DFT results

Within derived from HSE06, and from the study of a defect (r²SCAN, against HSE06's band edges, with one trapped carrier's self-interaction removed), and from the study of a defect (r²SCAN, against HSE06's band edges), H(i) in SrTi3O7 [P21/m, #11] is found to have a defect formation energy of hydrogen in the +1 charge state at the hydrogen donor transition level of 1.66 eV.